Task: estimate the r2SCAN+rVV10 result for Au3SnSb [P21/m].
Answer: interband contribution to ε2 at 3 eV 14 and interband contribution to ε2 at 5 eV 5.8

Q: What does r²SCAN give for tetragonal Ga₃Zn₄Sr [#123]?
A: The interband contribution to ε2 at 0.5 eV is 67, the interband contribution to ε2 at 0.75 eV is 46, the interband contribution to ε2 at 1 eV is 30, the interband contribution to ε2 at 1.25 eV is 21, the interband contribution to ε2 at 1.5 eV is 16 and the interband contribution to ε2 at 2 eV is 15.

Q: What does r²SCAN give for trigonal Al₂YbSi₂O₈ [#165]?
A: The interband contribution to ε2 at 0.5 eV is 0.05, the interband contribution to ε2 at 0.75 eV is 0.03, the interband contribution to ε2 at 1 eV is 0.02, the interband contribution to ε2 at 1.25 eV is 0.02, the interband contribution to ε2 at 1.5 eV is 0.02 and the interband contribution to ε2 at 2 eV is 0.05.

Q: What does r2SCAN+rVV10 give for tetragonal AlLa₅Te₄ [#87]?
A: The interband contribution to ε2 at 0.5 eV is 23, the interband contribution to ε2 at 0.75 eV is 15, the interband contribution to ε2 at 1 eV is 17, the interband contribution to ε2 at 1.25 eV is 11, the interband contribution to ε2 at 1.5 eV is 9.0 and the interband contribution to ε2 at 2 eV is 7.4.

Q: What does r²SCAN give for rhombohedral Hf₂BSe [#166]?
A: The interband contribution to ε2 at 0.5 eV is 0.00, the interband contribution to ε2 at 0.75 eV is 0.30, the interband contribution to ε2 at 1 eV is 4.8, the interband contribution to ε2 at 1.25 eV is 5.8, the interband contribution to ε2 at 1.5 eV is 6.5 and the interband contribution to ε2 at 2 eV is 9.9.

Q: What does r²SCAN give for orthorhombic In₂Mg₅Sc [#38]?
A: The interband contribution to ε2 at 0.5 eV is 103, the interband contribution to ε2 at 0.75 eV is 67, the interband contribution to ε2 at 1 eV is 45, the interband contribution to ε2 at 1.25 eV is 42, the interband contribution to ε2 at 1.5 eV is 33 and the interband contribution to ε2 at 2 eV is 22.

Task: estimate the r²SCAN result for orthorhombic Sn₃Mg₂Sc [#65].
Answer: interband contribution to ε2 at 3 eV 14 and interband contribution to ε2 at 5 eV 5.8

Task: estimate the r²SCAN result for tetragonal SnAl₂Pt₇ [#139].
Answer: interband contribution to ε2 at 3 eV 13 and interband contribution to ε2 at 5 eV 5.9

Q: What does r2SCAN+rVV10 give for tetragonal Au₂AgSiTe₄ [#121]?
A: The interband contribution to ε2 at 0.5 eV is 15, the interband contribution to ε2 at 0.75 eV is 14, the interband contribution to ε2 at 1 eV is 6.5, the interband contribution to ε2 at 1.25 eV is 3.6, the interband contribution to ε2 at 1.5 eV is 4.6 and the interband contribution to ε2 at 2 eV is 6.0.

Q: What does r²SCAN give for cubic Cr₂PdS₄ [#227]?
A: The interband contribution to ε2 at 3 eV is 8.8 and the interband contribution to ε2 at 5 eV is 5.1.

Q: What does r2SCAN+rVV10 give for monoclinic IrTa₂Se₆ [#12]?
A: The interband contribution to ε2 at 0.5 eV is 10, the interband contribution to ε2 at 0.75 eV is 2.7, the interband contribution to ε2 at 1 eV is 3.0, the interband contribution to ε2 at 1.25 eV is 4.4, the interband contribution to ε2 at 1.5 eV is 4.6 and the interband contribution to ε2 at 2 eV is 5.0.

Task: estimate the r²SCAN result for tetragonal PdCaN [#131].
Answer: interband contribution to ε2 at 3 eV 5.1 and interband contribution to ε2 at 5 eV 4.6